Compound & Space group & Functional & Remark & Result \\
\hline
Tm₃Rh₈Sb₄ & No. 225 & r²SCAN & - & unit-cell volume (120 atoms) 2120 Å³ \\
Fe₂CoNi₃ & No. 10 & HSE & doubtful: the cell isn't fully relaxed & unit-cell volume (Z = 1) 69.28 Å³ \\
SiB₂S₃ & No. 166 & r²SCAN & - & unit-cell volume (hexagonal axes) 2337 Å³; number of formula units Z 18 \\
Ga5PAs4 & I-4m2 & GFN1-xTB (tight binding) & - & unit-cell volume 473.9 Å³; number of formula units Z 2 \\
Sc2CPo & P63/mmc & r²SCAN & - & unit-cell volume (Z = 2) 152.6 Å³ \\
CaMn2O4 & Pbcm & B3LYP & - & unit-cell volume (Z = 4) 316.4 Å³ \\
ErSi (erbium monosilicide) & No. 63 & r2SCAN+D3 & - & unit-cell volume 164.2 Å³; number of formula units Z 4 \\
Ti₄Fe₈GeSi₃ & No. 166 & r²SCAN & - & unit-cell volume (hexagonal axes) 546.2 Å³; number of atoms in the cell 48 \\
FePdPtAu₅ & No. 25 & HSE & not the ground state & unit-cell volume 132.2 Å³; number of atoms in the cell 8; volume per atom 16.53 Å³ \\
Ba2V2Se2OF2 & I4/mmm & BEEF-vdW & not the ground state & unit-cell volume 355.3 Å³; number of atoms in the cell 18 \\
Cd2SeTe & P2 & GGA-PBEsol & - & unit-cell volume 328.7 Å³; number of atoms in the cell 12 \\
CaPbTi₂O₆ & No. 25 & GGA-PBE & - & unit-cell volume (10 atoms) 135.8 Å³ \\
In₄HgTe₃ & No. 47 & r²SCAN & - & unit-cell volume (8 atoms) 241.9 Å³ \\
MnGa₂Al₆ & No. 189 & r²SCAN & - & unit-cell volume (Z = 1) 140.6 Å³; volume per atom 15.62 Å³ \\
Mn₃SnGe₂ & No. 191 & r²SCAN & - & unit-cell volume 102.5 Å³; number of formula units Z 1; volume per atom 17.09 Å³ \\
BP & Fm-3m & LDA & - & unit-cell volume (Z = 4) 77.66 Å³ \\